First-principles data

r2SCAN+rVV10 gives monoclinic Se4Ta2Ti (space group C2/m, #12) (remark: the magnetic order is undecided) a total spin moment of 1.3 μB per formula unit.

GGA-PBEsol gives Ti2TaC3 (space group Pnma) a total moment μ_tot of 0.00 μB per formula unit.

r2SCAN+rVV10 predicts that cubic N4Te3 (space group Fm-3m, #225) has a net moment per formula unit of 0.00 μB.

r2SCAN+rVV10 gives monoclinic Cl6Cu2Zr (space group C2, #5) a magnetic moment of 0.00 μB/formula unit.

r2SCAN meta-GGA gives Ti2MoCo6Ni3 (space group R3m) a total magnetic moment of 3.91 μB per formula unit.

GGA-PBEsol predicts that orthorhombic tin monophosphide (SnP) (space group Pmma, #51) has a net moment per formula unit of 0.00 μB.

r2SCAN meta-GGA gives monoclinic N5Zr4 (space group C2/m, #12) a total magnetic moment per formula unit of 0.00 μB.

r2SCAN meta-GGA predicts that ZrBeB (space group P63/mmc) has a total magnetic moment of 0.00 μB/formula unit.

r2SCAN meta-GGA predicts that monoclinic Co2Ge2U (space group C2/m, #12) has a magnetic moment of 0.00 μB per formula unit.

r2SCAN+rVV10 predicts that orthorhombic CsPrSe3Zn (space group Cmcm, #63) (remark: 4f moments left out) has a net magnetic moment of 0.00 μB per formula unit.

r2SCAN meta-GGA gives tetragonal H2InMg3 (space group P4mm, #99) a net magnetic moment of 0.00 μB per formula unit.

GGA-PBEsol predicts that tetragonal Ce2F2SeTe (space group P4mm, #99) (remark: another spin order may be lower) has a net moment per formula unit of 1.95 μB.

GGA-PBE gives cubic BFe2Hf4 (space group Fd-3m, #227) (remark: another spin order may be lower) a net magnetic moment of 1.71 μB per formula unit.

r2SCAN meta-GGA gives orthorhombic Mn5Sn (space group Cmmm, #65) a net magnetic moment of 0.00 μB per formula unit.

vdW-DF3-opt2 predicts that trigonal CNb2Se2 (space group P-3m1, #164) has a total spin moment of 0.00 μB per formula unit.

r2SCAN meta-GGA predicts that monoclinic B3Ca4O10Yb (space group Cm, #8) has a net magnetic moment of 1.00 μB per formula unit.

r2SCAN+U gives monoclinic lithium manganese(III,IV) oxide (LiMn2O4) (space group Pm, #6) (remark: the magnetic order is undecided) a net moment of 7.0 μB/formula unit.

r2SCAN meta-GGA gives trigonal ScBeCH (space group P3m1, #156) a magnetic moment of 0.00 μB per formula unit.

r2SCAN+rVV10 gives DyP (space group Fm-3m) (remark: 4f moments left out) a net magnetic moment of 0.00 μB/formula unit.

HSE06 hybrid DFT gives orthorhombic trizinc diborate (Zn3(BO3)2) (space group Pnnm, #58) a magnetic moment of 0.00 μB/formula unit.

GGA-PBEsol predicts that hexagonal AsFeRe (space group P-62m, #189) has a total magnetization per formula unit of 0.27 Bohr magnetons.

r2SCAN meta-GGA predicts that hexagonal C2Hf3Pb (space group P6_3/mmc, #194) has a magnetic moment of 0.00 μB per formula unit.

r2SCAN meta-GGA gives orthorhombic Cu4KSe4 (space group Cmmm, #65) a net magnetic moment of 0.00 μB per formula unit.

optB86b-vdW gives trigonal STaTe (space group P-3m1, #164) (remark: the magnetic order is undecided) a total spin moment per formula unit of 0.22 μB.

r2SCANh gives trigonal barium zinc oxide (BaZnO2) (space group P3_121, #152) a net magnetic moment of 0.00 μB per formula unit.

r2SCAN+rVV10 gives ScMoSbO6 (space group Pc) a magnetic moment per formula unit of 0.00 μB.

r2SCAN meta-GGA gives rhombohedral Bi6NbO12 (space group R-3, #148) a net moment of 0.00 μB/formula unit.

r2SCAN+rVV10 gives KHgF3 (space group Pnma) a magnetic moment of 0.00 μB per formula unit.

r2SCAN meta-GGA gives rhombohedral HgS2Zn (space group R3m, #160) a net magnetic moment of 0.00 μB per formula unit.

GGA-PBEsol gives tetragonal CrPd9Sc2 (space group P4/mmm, #123) (remark: other calculations of this phase find no net moment) a total magnetization per formula unit of 2.19 Bohr magnetons.

r2SCAN meta-GGA gives tetragonal Co2GaZn (space group I4/mmm, #139) a total spin moment of 0.00 μB per formula unit.

PBEsol+SOC gives orthorhombic Fe2Mg3MnPt6 (space group Cmmm, #65) (remark: not the ground state) a total magnetic moment of 11.27 μB per formula unit.